At the r²SCAN level, AuCu3-type YIn₃ shows a unit cell volume (Z = 1) of 98.51 Å³.
According to PBEsol, Pd2AuCuSn4 [P-3m1] has a unit cell volume of 159.6 Å³ and a number of atoms in the cell of 8.
At the PBEsol level, Ta₃VMo₂ [P4/mmm, No. 123] shows a unit cell volume (6 atoms) of 96.06 Å³.
According to r²SCAN, NbMo2N3 [P6322] has a unit cell volume of 123.0 Å³, a number of atoms in the cell of 12 and a volume per atom of 10.25 Å³.